DFT results

TaOBr2 in C2/m / HSE06 / computed least direct gap 1.99 eV